| Crystal | Space group | Functional | Result |
|---|---|---|---|
| BaSrHfGeO6 | F-43m | SCAN | unit cell volume (40 atoms) 504.9 Å³ |
| PbSnS2 | P-3m1 | PBEsol | volume of the conventional unit cell 295.4 Å³; number of formula units Z 3 |
| Mg4As3 | I-43d | r2SCAN | volume of the conventional unit cell (Z = 4) 542.1 Å³; volume per atom 19.36 Å³ |
| Ag5Re3O12 | P321 | r2SCAN | cell volume V 348.2 Å³; number of formula units Z 1 |
| elpasolite Rb2NaYF6 | - | r2SCAN | cell volume V 688.4 Å³; number of atoms in the cell 40 |
| Ta4Nb5 | P-3m1 | r2SCAN | cell volume V (9 atoms) 162.0 Å³; volume per atom 18.00 Å³ |
| ScHf4NbSi4 | P4/m | r2SCAN | unit cell volume (Z = 1) 177.1 Å³; volume per atom 17.71 Å³ |
| RhAsSe | P2_13 | PBEsol | cell volume V 208.1 Å³; number of formula units Z 4 |
| CoVSi2 | Pmmm | PBEsol | volume of the conventional unit cell (Z = 1) 45.83 Å³; volume per atom 11.46 Å³ |
| half-Heusler ZrPdGe | - | LDA | cell volume (Z = 4) 221.0 Å³ |
| Ba2ZrTiO6 | P4/mmm | r2SCAN+rVV10 | cell volume V 137.3 Å³; number of formula units Z 1 |
| strontium disilicide (SrSi2) | P-3m1 | r2SCAN | unit cell volume 70.55 Å³; number of formula units Z 1 |
| HfSeS | P3m1 | r2SCAN+D3(BJ) | unit-cell volume (3 atoms) 71.31 Å³; volume per atom 23.77 Å³ |
| Rb2FeO3 | C2/m | r2SCAN+U | volume of the unit cell 491.5 Å³; number of formula units Z 4; volume per atom 20.48 Å³ |
| Zr3Pt4P4 | I-42m | HISS | conventional cell volume (22 atoms) 419.3 Å³ |
| CoNiCuSn2 | P3m1 | r2SCAN-L | unit cell volume (Z = 1) 79.15 Å³; volume per atom 15.83 Å³ |